Calculations on electrons in GaAl(BO3)2 (R-3) with r2SCAN + SOC yield a S (300 K, doping 1e+18 cm⁻³) of -524 μV K⁻¹, a S (300 K, doping 1e+19 cm⁻³) of -328 μV K⁻¹, a S (300 K, doping 1e+20 cm⁻³) of -147 μV K⁻¹ and a S (300 K, doping 1e+21 cm⁻³) of -36 μV K⁻¹.

With PET-OMAD-S (machine-learned potential), we obtain for ordered Hf0.25Zr0.75Pt2 (Immm) a minimum optical phonon frequency ω_min at the Γ point (imaginary modes negative) of -27.02 cm⁻¹.